Calculated properties

| Crystal | Symmetry | Method | Volume of the conventional unit cell [Å³] | Number of atoms in the cell |
|---|---|---|---|---|
| Y6Te2S | #14 | r2SCAN meta-GGA | 509.6 | 18 |